{"compound": "FeMn3Si4(02-21) surface", "space_group": "R3", "method": "DFT-r2SCAN", "surface energy [J/m²]": 2.04}